Q: What does DFT-r2SCAN give for TiMnSi (Pnma)?
A: The elastic constant C44 is 110 GPa, the elastic constant C55 is 98.7 GPa and the elastic constant C66 is 128 GPa.

Task: estimate the HSE06+SOC result for BiInS2 (C2/m).
Answer: intrinsic σ/τ at room temperature 30 ×10¹⁸ per Ω m s, intrinsic σ/τ at 600 K 31 ×10¹⁸ per Ω m s and intrinsic σ/τ at 900 K 33 ×10¹⁸ per Ω m s